Computed values

1. orthorhombic MgHfN2 (Pnma): DFT (r2SCAN) band center of the strongest IR absorption 352 cm-1, I_IR of the strongest band 1326 km/mol, total infrared intensity 5389 km/mol, highest polar longitudinal optical phonon frequency 774 cm-1
2. YInS3 (P21/m): r2SCAN+rVV10 and r2SCAN band center of the strongest IR absorption 188 cm-1, I_IR of the strongest band 495 km/mol, total infrared intensity 2390 km/mol, highest polar longitudinal optical phonon frequency 409 cm-1
3. monoclinic Cu2ZnSiTe2Se2 (C2): DFT (r2SCAN) band center of the strongest IR absorption 378 cm-1, I_IR of the strongest band 291 km/mol, total infrared intensity 1310 km/mol, highest polar longitudinal optical phonon frequency 388 cm-1
4. WSe2 (P-6m2): r2SCAN+rVV10 and r2SCAN band center of the strongest IR absorption 248 cm-1, I_IR of the strongest band 25.2 km/mol, total infrared intensity 28.5 km/mol, highest polar longitudinal optical phonon frequency 311 cm-1